Computed values

Ca$_3$B$_2$N$_4$ [#64] by DD-r²SCANH -> excess of the least direct gap over the band gap by DD-r2SCANH 0.38 eV
weberite-type Na$_2$Te$_2$O$_7$ by DD-r²SCANH with spin-orbit coupling -> excess of the least direct gap over the band gap by DD-r2SCANH 0.02 eV